According to r2SCAN+U and HSE06, Zn₂V₃O₈ (C2/m) has a static dielectric constant ε_0 of 37.4.
According to r2SCAN and r2SCAN+rVV10, C₂₄H₂₀BRb (I-42m) has a static dielectric constant ε_0 of 3.0.
At the r2SCAN level, Ca₂PF (Pmmn) shows a static dielectric constant ε_0 of 13.1.
At the r2SCAN+D3(BJ)-ATM level, BaLu₂S₄ (Fd-3m) shows a static dielectric constant ε_0 of 12.5.